1. MgCuO₂ (P6̄m2, #187): GGA-PBE unit-cell volume 44.88 Å³, number of formula units Z 1
2. NiCu₅Al₂ (Pbam, #55): r2SCAN meta-GGA cell volume (16 atoms) 189.8 Å³, volume per atom 11.86 Å³
3. GaAl₃P₃As (Cm, #8): PET-MAD-S 1.6+D3(BJ) (machine-learned potential) unit cell volume 331.6 Å³, number of atoms in the cell 16, volume per atom 20.73 Å³
4. Ti₄MoN₄ (I4/m, #87): r2SCAN meta-GGA unit cell volume 187.0 Å³, number of atoms in the cell 18
5. Ba₃V₂O₇ (I4/mmm, #139): r2SCAN+U volume of the conventional unit cell (24 atoms) 337.0 Å³
6. InGa₄NAs₄ (R3m, #160): r2SCAN meta-GGA unit cell volume (hexagonal axes, Z = 3) 636.0 Å³, volume per atom 21.20 Å³
7. scandium oxybromide (Pnma, #62): r2SCAN+rVV10 cell volume 772.2 Å³, number of atoms in the cell 36
8. LaCoGe₂ (Cmcm, #63): r2SCAN meta-GGA volume of the conventional unit cell 307.0 Å³, number of atoms in the cell 16, volume per atom 19.19 Å³
9. RbLa₄InSb₂Te₂ (R3̄m, #166): r2SCAN+rVV10 conventional cell volume (hexagonal axes) 1114 Å³, number of formula units Z 3
10. K₃BrI₂ (P3̄m1, #164): BLYP volume of the unit cell (Z = 1) 273.5 Å³
11. CoFe₂V₂O₈ (Cmce, #64): PBE+U unit cell volume 615.2 Å³, number of formula units Z 4
12. NaCl-type strontium oxide: SevenNet-l3i5 (machine-learned potential) unit-cell volume 141.1 Å³, number of atoms in the cell 8, volume per atom 17.64 Å³
13. VZn₂Ga (C2/m, #12): GGA-PBEsol unit cell volume (Z = 2) 107.8 Å³
14. Ti₂Fe₄Al₃ (P3̄m1, #164): r2SCAN meta-GGA unit cell volume 113.1 Å³, number of atoms in the cell 9
15. YPd2Sn (Fm-3m): PET-OMAD-S (machine-learned potential) unit cell volume (Z = 4) 299.4 Å³
16. ScCo₃Zn₉ (C2/m, #12): r2SCAN meta-GGA unit cell volume (Z = 2) 359.1 Å³